Ir6ZnAl5(001) slab in Immm; r²SCAN (remark: on the IrAl side of (001), nearest to Al and Ir); barrier to splitting gaseous H2O in r2SCAN 0.00 eV; barrier to splitting adsorbed H2O in r2SCAN 0.53 eV; transition-state energy for splitting H2O in r2SCAN 0 eV; energy of H2O's fragments side by side in r2SCAN -1.26 eV